Computed values

compound	space group	theory	400–700 nm absorption cross section per volume of a sphere in water in the small-particle limit [μm²/μm³]	700–1350 nm absorption cross section per volume of a sphere in water in the small-particle limit [μm²/μm³]
ordered W0.25Mo0.75B	No. 38	DFT-r2SCAN	16	3.6
Sc2CoCuC	P4/mmm	DFT-r2SCAN	17	8.1
Al3Ga2Mg2	No. 12	DFT-r2SCAN	5.5	2.8
Sn2Pd4Ba3	No. 12	DFT-r2SCAN	23	7.5
ordered Hf0.25Zr0.75Sb	No. 146	DFT-r2SCAN	12	5.3
YPt9Al2	P4/mmm	DFT-r2SCAN	9.8	4.7
AuV3	No. 65	DFT-r2SCAN	11	3.6
NiLa2Si2	No. 12	DFT-r2SCAN	15	5.8
Zr2Si	No. 189	DFT-r2SCAN	15	3.6
FeTa3	No. 223	DFT-r2SCAN	11	2.6
Bi2TlLiCs2	No. 72	r2SCAN+rVV10	14	4.3
LaCu2Zn10	Fmmm	DFT-r2SCAN	12	3.6
ReScRa2O6	No. 225	DFT-r2SCAN	0.83	10
Zn3ZrMg2	No. 123	DFT-r2SCAN	13	3.8
AuRhBaP	No. 129	DFT-r2SCAN	22	7.4
Al7Au2La3	No. 166	DFT-r2SCAN	12	3.7
Sc8CO3S3	No. 166	DFT-r2SCAN	34	7.5
Bi6Rh7Y4	No. 229	DFT-r2SCAN	16	5.3
Zn8Mg3Y	No. 156	DFT-r2SCAN	9.9	3.0
Ga3Pt4La2As	No. 115	DFT-r2SCAN	23	5.5
CaNiCuP2	I-4m2	DFT-r2SCAN	16	8.6
Pd8Si2Bi	No. 12	DFT-r2SCAN	19	5.7
LaAl3	Cmcm	DFT-r2SCAN	12	3.9
Ti5Si2As	No. 140	DFT-r2SCAN	15	6.2